First-principles data

- Mg3CaO4 (Cmmm): GGA-PBEsol unit cell volume 167.3 Å³, number of formula units Z 2
- HfZrO4 (P-4m2): r²SCAN unit-cell volume 66.66 Å³, number of atoms in the cell 6, volume per atom 11.11 Å³
- Au1 Mg1 Zn1 Zr1 (F-43m, cubic): WC unit cell volume (Z = 4) 282.6 Å³, volume per atom 17.67 Å³
- ZnSnO2 (P4mm): PBE+D3(BJ) volume of the conventional unit cell 67.26 Å³, number of formula units Z 1
- C1 Cl18 Cs2 Zr7 (R-3, rhombohedral): r2SCAN+rVV10 unit cell volume (hexagonal axes, 84 atoms) 2061 Å³
- fcc Rh: PET-OMAD-S (machine-learned potential) unit cell volume (4 atoms) 53.91 Å³
- K1 O2 Sc1 (P63/mmc, hexagonal): SCAN+rVV10 volume of the conventional unit cell (8 atoms) 108.3 Å³
- Na3 S2 Se2 Ta1 (Fmm2, orthorhombic): r²SCAN conventional cell volume 790.8 Å³, number of formula units Z 4, volume per atom 24.71 Å³